Calculated properties

ordered In0.25Al0.25Ga0.5P0.75Sb0.25 [Pm] was studied in DFT-r2SCAN, where its density equals 4.350 g cm⁻³, its average nearest-neighbour interatomic distance equals 2.425 Å, its a-axis lattice constant equals 7.029 Å, its cell length b equals 4.060 Å, its unit-cell parameter c equals 7.042 Å and its lattice angle β of the conventional cell equals 109.6 deg.

Within r2SCAN+rVV10, CrK2P2S7 [C2/m] is found to have a V_zz at the K nucleus of 0.54 ×10²¹ V/m², an asymmetry parameter η of the K EFG tensor of 0.35, a modulus of the potassium nuclear quadrupole coupling e²Qq/h of 0.792 MHz, a highest ν_NQR(K) of 0.404 MHz, a V_zz at the Cr nucleus of -3.05 ×10²¹ V/m² and an asymmetry parameter η of the Cr EFG tensor of 0.18.

Within DFT-r2SCAN, Pb2HgSnTeSe3 [Pm] (at 1.5 GPa) is found to have a V/N of 28.2 Å3/atom.

GeHfN2O [I4mm] was studied in DFT-HSE06, where its calculated VBM–CBM gap equals 1.09 eV.

CuInSe2 [R-3m] was studied in vdW-DF-C09, where its D(E) averaged from about 0.4 eV below to about 0.4 eV above E_F equals 0.434 states/eV per atom.

The (1 0 0) surface plane of AlCrLa3S7 [P2_1] (outermost layer La, subsurface LaS2, from the bulk band edges) was studied in DFT-r2SCAN, where its VBM depth below vacuum equals 3.01 eV.

Within DFT-r2SCAN, La5Pb3 [P6_3/mcm] is found to have an average partial charge on lanthanum by Bader partitioning of 1.17 e and an average partial charge on lead by Bader partitioning of -1.95 e.

Within DFT-r2SCAN, the (1 1 0) surface plane of Ir4Sc3Zn [P4/mmm] (outermost layer Ir4Sc3Zn, subsurface Ir4Sc3Zn) is found to have a displacement of surface scandium atoms away from the middle of the slab of 0.12 Å and a displacement of surface zinc atoms away from the middle of the slab of 0.06 Å.

Within CHGNet 0.3.0 (machine-learned potential), Ga4BAs5 [I-4m2] (+1% uniaxial strain along [100]) is found to have a lowest optical phonon frequency at Γ (imaginary shown as negative) of -188.2 1/cm.

VTe2 [R-3m] was studied in r2SCAN+rVV10, where its mean Bader basin volume V_Bader of V equals 11.6 Å³ and its mean Bader basin volume V_Bader of Te equals 33.3 Å³.

CaMgO10Ti4 [Amm2] (+1% uniaxial strain along [001]) was studied in DD-r2SCANH, where its calculated direct band gap equals 6.169 eV.

ordered Ta0.5Nb0.5I3Br [C2] (-1.5% uniaxial strain along [010]) was studied in HSE06+D3 (remark: doubtful), where its hole eff. mass (directional harmonic avg.) equals 0.670 m_e.